DFT results

## tetragonal CuTaWO<sub>6</sub> in P-42<sub>1</sub>m
hybrid DFT (HSE06) results
volume of the unit cell: 216.5 Å³
number of formula units Z: 2

## cubic MgYZnGa in F-43m
hybrid DFT (HSE06) results
volume of the unit cell: 324.3 Å³
number of atoms in the cell: 16